Simulation summary

* ZnPt2Ru [I-4m2]: PET-OMat-S (machine-learned potential) conventional cell volume 117.6 Å³, number of formula units Z 2, volume per atom 14.70 Å³
* perovskite MgKF3: HSE06+D3 unit-cell volume (Z = 1) 62.05 Å³
* IrRa2H4 [Immm]: r²SCAN cell volume (Z = 2) 292.7 Å³
* ordered AlP0.5Sb0.5 [P3m1]: r²SCAN volume of the unit cell (4 atoms) 98.89 Å³
* Ag3Zr [P6_3/mmc]: HSE06 volume of the conventional unit cell 150.9 Å³, number of formula units Z 2, volume per atom 18.86 Å³
* ZrMoSi6 [P4/mmm]: BEEF-vdW unit cell volume 118.5 Å³, number of atoms in the cell 8
* Ba2C4O4N4 [P-1]: r²SCAN cell volume V (Z = 2) 385.0 Å³, volume per atom 13.75 Å³
* SnHfO4 [P-4m2]: SevenNet-0 (machine-learned potential) conventional cell volume (Z = 1) 69.99 Å³
* LuKCs2Cl6 [Fm-3m]: PET-OMat-S (machine-learned potential) conventional cell volume (Z = 4) 1415 Å³
* NpAsTe [P4/nmm]: r²SCAN volume of the conventional unit cell 154.8 Å³, number of atoms in the cell 6
* Nb2ScSi [P4/mmm]: PBEsol unit-cell volume 67.75 Å³, number of atoms in the cell 4, volume per atom 16.94 Å³
* InN [P63/mmc]: LDA unit-cell volume 51.35 Å³, number of atoms in the cell 4, volume per atom 12.84 Å³
* Pb3Sn3STe5 [Pmmm]: r²SCAN unit-cell volume (Z = 1) 388.7 Å³, volume per atom 32.39 Å³
* Ni2In-type SrF2 [P63/mmc]: r²SCAN cell volume 84.02 Å³, number of formula units Z 2
* HfTa2TiSi2 [Pmc21]: HSE03 unit cell volume (12 atoms) 197.1 Å³, volume per atom 16.43 Å³
* In3AgZr4 [P4/mmm]: r²SCAN volume of the conventional unit cell 170.9 Å³, number of atoms in the cell 8